TaSbS$_4$ (P2/m)
functional: r²SCAN+rVV10
electric field gradient V$_{zz}$ at Ta: -18.5 ×10²¹ V/m²
asymmetry parameter η of the Ta EFG tensor: 0.28
Ta quadrupolar coupling magnitude: 1417 MHz
highest pure quadrupole resonance frequency of tantalum: 301 MHz
electric field gradient V$_{zz}$ at Sb: 4.16 ×10²¹ V/m²
asymmetry parameter η of the Sb EFG tensor: 0.37

CdVO$_3$F (P2$_1$/m)
functional: r2SCAN
electric field gradient V$_{zz}$ at F: -7.08 ×10²¹ V/m²
asymmetry parameter η of the F EFG tensor: 0.65